At the HSE level, Br4Cu2LiRb (I222) shows a min. optical phonon freq. at Γ (imag. as negative) of 28.02 cm-1.
At the GGA-PBEsol level, AsI6InNa2 (R3) shows a min. optical phonon freq. at Γ (imag. as negative) of 31.44 cm-1.
At the r²SCAN level, BaCoNiO6Sr (F-43m) (remark: doubtful) shows a min. optical phonon freq. at Γ (imag. as negative) of 99.96 cm-1.
At the GGA-PBEsol level, BeSeTe4Zn4 (Imm2) shows a min. optical phonon freq. at Γ (imag. as negative) of 45.39 cm-1, an average ε∞ of 8.504 and a direction-averaged n(0) of 2.916.
According to r²SCAN, Ca6Se8Zr (Fm-3m) (ε_biax = -2.25% in the (001) plane, all other strains zero) has a min. optical phonon freq. at Γ (imag. as negative) of 75.98 cm-1.
According to SevenNet-0 (machine-learned potential), AgCuF6 (R-3) ((11-20)-plane biaxial strain: +1.2%) has a min. optical phonon freq. at Γ (imag. as negative) of 49.39 cm-1.
According to EAM (force field), C16 NiZr2 (I4/mcm) (ε = +2.25% along [110], all other strain components zero) has a min. optical phonon freq. at Γ (imag. as negative) of 92.13 cm-1.
According to GGA-PBEsol, KInS (P21/m) (+3% biaxial strain in the (001) plane, other dimensions held) has a min. optical phonon freq. at Γ (imag. as negative) of 47.71 cm-1, an average ε∞ of 6.809 and a direction-averaged n(0) of 2.610.
According to r²SCAN+D3(BJ), Bi3SbSe3Te3 (R3m) has a min. optical phonon freq. at Γ (imag. as negative) of 15.99 cm-1.
According to GGA-PBEsol, NiPdTi5V (Pmm2) ((100)-plane biaxial strain: +3%) has a min. optical phonon freq. at Γ (imag. as negative) of 137.1 cm-1.
At the r²SCAN level, AlBeInSe3Te (P1) (under an applied pressure of 3 GPa) shows a min. optical phonon freq. at Γ (imag. as negative) of 69.53 cm-1, an average ε∞ of 6.716 and a direction-averaged n(0) of 2.591.
At the r²SCAN level, InLuMg2Y2 (P-3m1) shows a min. optical phonon freq. at Γ (imag. as negative) of 76.33 cm-1.
At the HSE level, GeTiW (I4mm) shows a min. optical phonon freq. at Γ (imag. as negative) of 177.4 cm-1.
According to PET-MAD-S 1.6 (machine-learned potential), AlN4ScY2 (R-3m) has a min. optical phonon freq. at Γ (imag. as negative) of 107.4 cm-1.
At the GGA-PBEsol level, AgBaGaMg2 (I4mm) (remark: doubtful: it relaxed to a cell whose proportions differ from the given one's by over 8%) shows a min. optical phonon freq. at Γ (imag. as negative) of 85.64 cm-1.
According to r²SCAN, Ni3Pd (I4/mmm) (fixed Pt3Pd cell) (remark: doubtful: the run may have ended in a false, metastable or unconverged electronic or spin state) has a min. optical phonon freq. at Γ (imag. as negative) of -275.5 cm-1.
According to PET-OMat-S (machine-learned potential), Cu6NZn2 (Fm-3m) has a min. optical phonon freq. at Γ (imag. as negative) of 46.50 cm-1.
According to GGA-PBEsol, NbO10P2Sb (P4mm) ((001)-plane biaxial strain: -0.8%) has a min. optical phonon freq. at Γ (imag. as negative) of -99.65 cm-1, an average ε∞ of 4.045, a direction-averaged n(0) of 2.011 and a refractive index difference ne − no of 0.007.
At the BEEF-vdW level, BiGeSeTe2 (C2) shows a min. optical phonon freq. at Γ (imag. as negative) of 22.25 cm-1.
According to PET-OMat-S (machine-learned potential), Pt3Ti2 (Cmcm) has a min. optical phonon freq. at Γ (imag. as negative) of 49.86 cm-1.
According to rVV10, Se2Te (C2) (+0.8% [010] uniaxial strain) (remark: doubtful: it relaxed to a cell whose proportions differ from the given one's by over 8%) has a min. optical phonon freq. at Γ (imag. as negative) of 101.6 cm-1.
At the HSE06+D3(BJ) level, YSbOS2 (P4/nmm) (on the lattice of BiSbOS2) shows a min. optical phonon freq. at Γ (imag. as negative) of -187.6 cm-1.
At the r²SCAN level, Mg2PbGeAs4 (I-4) shows a min. optical phonon freq. at Γ (imag. as negative) of 60.03 cm-1.
At the SevenNet-0 (machine-learned potential) level, TaAs2 (P6222) (at 10 GPa) shows a min. optical phonon freq. at Γ (imag. as negative) of -68.11 cm-1.